Simulation summary

| Formula | Space group | System | Method | Remark | Calculated direct band gap [eV] |
|---|---|---|---|---|---|
| HgCd2SeTe2 | Cm | - | HSE12s | - | 0.934 |
| SnLi2N2 | P-3m1 | - | HSE06 hybrid DFT | - | 3.585 |
| BaSrMgMoO6 | F-43m | - | DFT-LDA | - | 2.158 |
| Ga4Al4TeSe7 | P3m1 | -1% uniaxial strain along [11-20] | DD-RSH-CAM+SOC | - | 1.869 |
| HgAg2GeS3Te | Cm | +3% biaxial strain parallel to (001) | evGW0@r2SCAN | doubtful | 0.616 |
| PbSn2Si | C2 | lattice parameters set to Sn2GeSi values | HISS | doubtful | 0.621 |
| Al3Ga2P4As | Imm2 | at p = 8 GPa | evGW0@r2SCAN | - | 2.211 |
| ordered Rb0.5Li0.5Cl | P4/nmm | uniaxial [001] strain of +1.6% | DFT (PBEsol) | - | 5.079 |